With PBEsol, we obtain for Pt2HgS3 in No. 164 a unit cell volume of 224.5 Å³ and a number of formula units Z of 2.